Computed values

rhombohedral N6 Sc8 Zr1 [R3̄, #148]
functional: r²SCAN
theoretical VBM–CBM gap: 0.00 eV